When a Zr self-interstitial in Ba₄Zr₃O₁₀ [I4/mmm, #139] is calculated with DD-RSH-CAM (remark: further charges may be stable), the transition level ε(4+/0) measured from the VBM is 5.24 eV, the transition level ε(4+/0) measured down from the CBM is 0.67 eV, the transition level ε(0/−) measured from the VBM is 5.26 eV and the transition level ε(0/−) measured down from the CBM is 0.64 eV.
When GaN (cubic, F-43m) is measured, the defect level above the valence band is 215 meV (film, for C, shallow acceptor, C on N site, temperature-dependent photoluminescence). We ran r2SCAN with HSE06 band edges on a C dopant on a N site in zinc-blende GaN [F-43m, #216] (remark: further charges may be stable) and found that its transition level ε(0/−) measured from the VBM is 1.20 eV and its transition level ε(0/−) measured down from the CBM is 1.80 eV.
When a S dopant on an O site in tetragonal ErPO₄ is calculated with r2SCAN with HSE06 band edges (remark: further charges may be stable; 4f levels left out), the transition level ε(4+/2+) measured from the VBM is 0.01 eV and the transition level ε(4+/2+) measured down from the CBM is 8.08 eV.
We ran DD-RSH-CAM on Li on Zn's site in Zn2Ge2As3P [C2] and found that its transition level ε(0/−) measured from the VBM is 0.02 eV and its transition level ε(0/−) measured down from the CBM is 1.45 eV.
When interstitial H in alpha-NaFeO2-type SrHfN₂ [R-3m, #166] is calculated with r2SCAN with HSE06 band edges, the transition level ε(+/0) measured from the VBM is 1.19 eV and the transition level ε(+/0) measured down from the CBM is 0.00 eV.
When interstitial H in MgTe₂O₅ [Pbcn, #60] is calculated with DD-RSH-CAM, the transition level ε(+/−) measured from the VBM is 2.78 eV and the transition level ε(+/−) measured down from the CBM is 1.47 eV.
We ran r2SCAN+rVV10 with HSE06 band edges on a Ga-site vacancy in GaPoBr [P2₁/c, #14] and found that its transition level ε(3+/+) measured from the VBM is 0.05 eV, its transition level ε(3+/+) measured down from the CBM is 2.14 eV, its transition level ε(+/0) measured from the VBM is 0.85 eV, its transition level ε(+/0) measured down from the CBM is 1.35 eV, its transition level ε(0/−) measured from the VBM is 1.07 eV and its transition level ε(0/−) measured down from the CBM is 1.12 eV.
We ran HSE06 on a vacancy–Ca defect pair (V_O–Ca_Hf) in baddeleyite-type HfO₂ (remark: the host may rearrange around Ca_Hf–v_O(+2); a lower state of Ca_Hf–v_O(+2) may be missing) and found that its transition level ε(2+/0) measured from the VBM is 0.81 eV and its transition level ε(2+/0) measured down from the CBM is 4.87 eV.
We ran HSE06 on a N dopant on an O site in Rh₂O₃(II) (site 8d at 0.15 0.11 0.39) and found that its transition level ε(+/0) measured from the VBM is 0.13 eV, its transition level ε(+/0) measured down from the CBM is 2.41 eV, its transition level ε(0/−) measured from the VBM is 0.72 eV and its transition level ε(0/−) measured down from the CBM is 1.82 eV.
We ran HSE06 on a Cu self-interstitial in wittichenite BiCu₃S₃ and found that its transition level ε(+/0) measured from the VBM is 1.25 eV and its transition level ε(+/0) measured down from the CBM is 0.46 eV.
We ran HSE06 on a Cr dopant on an Al site in AlN [P4₂/mnm, #136] and found that its transition level ε(2+/+) measured from the VBM is 0.05 eV, its transition level ε(2+/+) measured down from the CBM is 5.15 eV, its transition level ε(+/0) measured from the VBM is 2.43 eV, its transition level ε(+/0) measured down from the CBM is 2.78 eV, its transition level ε(0/−) measured from the VBM is 3.70 eV and its transition level ε(0/−) measured down from the CBM is 1.51 eV.
We ran HSE06 on a Br dopant on an O site in bixbyite In₂O₃ (remark: further charges may be stable) and found that its transition level ε(+/0) measured from the VBM is 2.57 eV and its transition level ε(+/0) measured down from the CBM is 0.03 eV.
When a Na-site vacancy in RbNaZn₂P₂ [P-3m1, #164] is calculated with r2SCAN with HSE06 band edges, the transition level ε(0/−) measured from the VBM is 0.04 eV and the transition level ε(0/−) measured down from the CBM is 1.57 eV.
When Na on Al's site in amorphous Al2O3 (mean over sites) is calculated with HSE06 (remark: this method failed its lab check; a learned potential made the glass), the transition level ε(0/−) measured from the VBM is 1.57 eV, the transition level ε(0/−) measured down from the CBM is 3.89 eV, the transition level ε(−/2−) measured from the VBM is 1.43 eV, the transition level ε(−/2−) measured down from the CBM is 4.03 eV, the transition level ε(0/2−) measured from the VBM is 1.50 eV and the transition level ε(0/2−) measured down from the CBM is 3.96 eV.
When a F dopant on an O site in HfZrO₄ [P-1, #2] (site 2i at 0.43 0.17 0.34) is calculated with r2SCAN with HSE06 band edges (remark: further charges may be stable), the transition level ε(+/0) measured from the VBM is 4.88 eV and the transition level ε(+/0) measured down from the CBM is 0.50 eV.
We ran HSE06 on interstitial H in CaAl₂SiO₆ [Cc, #9] and found that its transition level ε(+/−) measured from the VBM is 4.44 eV and its transition level ε(+/−) measured down from the CBM is 2.20 eV.
We ran HSE06 on a Mg–C defect pair (Mg_B–C_N) in hexagonal BN and found that its transition level ε(+/0) measured from the VBM is 0.78 eV and its transition level ε(+/0) measured down from the CBM is 4.78 eV.
We ran r2SCAN+rVV10 with HSE06 band edges on interstitial H in BaYCuSe₃ [Cmcm, #63] (remark: further charges may be stable) and found that its transition level ε(+/−) measured from the VBM is 1.21 eV and its transition level ε(+/−) measured down from the CBM is 0.56 eV.
When interstitial P in Ga8As7P [F-43m] is calculated with r2SCAN with HSE06 band edges, the transition level ε(+/0) measured from the VBM is 0.08 eV, the transition level ε(+/0) measured down from the CBM is 1.41 eV, the transition level ε(0/−) measured from the VBM is 0.88 eV and the transition level ε(0/−) measured down from the CBM is 0.61 eV.
When a Zn self-interstitial in MgZnO₂ [P3m1, #156] is calculated with r2SCAN with HSE06 band edges (remark: further charges may be stable), the transition level ε(2+/+) measured from the VBM is 3.23 eV.
When interstitial H in HfS₃ [P2₁/m, #11] is calculated with HSE06, the transition level ε(+/−) measured from the VBM is 1.12 eV and the transition level ε(+/−) measured down from the CBM is 0.85 eV.
We ran HSE06 on a S dopant on an O site in moganite (SiO₂) (site 8f at 0.11 0.16 0.93) and found that its transition level ε(+/0) measured from the VBM is 1.62 eV and its transition level ε(+/0) measured down from the CBM is 6.15 eV.
When a S dopant on a F site in ZnPtF₆ [R-3, #148] is calculated with r2SCAN with HSE06 band edges, the transition level ε(2+/+) measured from the VBM is 0.17 eV, the transition level ε(2+/+) measured down from the CBM is 4.19 eV, the transition level ε(+/0) measured from the VBM is 1.55 eV, the transition level ε(+/0) measured down from the CBM is 2.81 eV, the transition level ε(0/−) measured from the VBM is 3.48 eV and the transition level ε(0/−) measured down from the CBM is 0.88 eV.
When a P self-interstitial in SrSi₇P₁₀ [P1, #1] is calculated with HSE06 (remark: further charges may be stable), the transition level ε(3+/+) measured from the VBM is 0.70 eV, the transition level ε(3+/+) measured down from the CBM is 0.66 eV, the transition level ε(+/0) measured from the VBM is 1.34 eV and the transition level ε(+/0) measured down from the CBM is 0.02 eV.